PBE gives ZrCoGa4 in Cmcm a total magnetic moment of 0.00 μB per formula unit. PBEsol gives tetragonal Ti4MoCN4 in I4/mmm a total magnetic moment per formula unit of 0.00 Bohr magnetons. r2SCAN predicts that tetragonal Sc2Pb in I4/mmm has a total spin moment per formula unit of 0.70 μB. PBEsol gives cubic La2CrReN6 in Fm-3m a magnetic moment per formula unit of 0.00 μB. r2SCAN+U gives CaCr2O4 in Pnma a total magnetic moment of 0.00 μB per formula unit. r2SCAN+rVV10 gives orthorhombic Na4LiI5 in Immm a magnetic moment of 0.00 μB per formula unit. r2SCAN gives tetragonal CaCuFeGe2 in I-4m2 (remark: not the ground state) a total spin moment of 2.86 μB/formula unit. PBEsol gives hexagonal MnAl2Ga in P63/mmc (remark: another spin order may be lower) a total magnetic moment of 1.10 μB per formula unit.